Simulation summary

We ran r2SCAN on monoclinic HfTi2O6 (space group C2) and found that its unit cell volume is 227.4 Å³, its number of atoms in the cell is 18 and its volume per atom is 12.63 Å³.
We ran r2SCAN on rhombohedral Co3Ga2In2 (space group R-3m) and found that its conventional cell volume (hexagonal axes) is 310.1 Å³ and its number of atoms in the cell is 21.
We ran HISS on hexagonal Hf2AlO (space group P63/mmc) and found that its unit cell volume is 122.3 Å³ and its number of formula units Z is 2.
We ran HSE06 on tetragonal Sr4Cd5La (space group P4/mmm) and found that its volume of the conventional unit cell (Z = 1) is 332.4 Å³ and its volume per atom is 33.24 Å³.
We ran PBE on cubic titanium disilicide (TiSi2) (space group Fm-3m) and found that its unit-cell volume (12 atoms) is 210.3 Å³.
We ran PBEsol on tetragonal ordered In0.5Al0.5Sb (space group I-42d) and found that its cell volume V (16 atoms) is 505.7 Å³.
When CsAgZnTe2 (space group P21/c) is calculated with r2SCAN+rVV10, the unit-cell volume (40 atoms) is 1230 Å³.
We ran MS0 on MgHg3Se3Te (space group P3m1) and found that its unit cell volume (8 atoms) is 238.2 Å³ and its volume per atom is 29.77 Å³.